DFT results

compound & space group & functional & result \\
\hline
Pb2TiSnO6 & P4/mmm & DFT-PBE & conventional cell volume 132.2 Å³; number of formula units Z 1; volume per atom 13.22 Å³ \\
triclinic AuSc$_{3}$O$_{6}$ & P$\bar{1}$, triclinic & DFT-r2SCAN & unit cell volume 114.6 Å³; number of formula units Z 1 \\